First-principles data

We ran DFT (PBEsol) on ZrV2N3 (zirconium vanadium nitride) [P4/mmm] and found that its stiffness matrix element C13 is 124.5 GPa, its stiffness matrix element C33 is 553.0 GPa, its stiffness matrix element C44 is 116.3 GPa, its largest single-site spin moment (m_max) is 0.442 μB, its ν_VRH is 0.266 and its aggregate compressional wave velocity VP is 8.427 km s⁻¹.

We ran DFT (PBEsol) on intermetallic Gd6Cu2ZnAg3 [I4mm] and found that its stiffness matrix element C13 is 58.21 GPa, its stiffness matrix element C33 is 89.88 GPa, its stiffness matrix element C44 is 36.69 GPa, its largest single-site spin moment (m_max) is 7.094 μB, its ν_VRH is 0.329 and its aggregate compressional wave velocity VP is 3.375 km s⁻¹.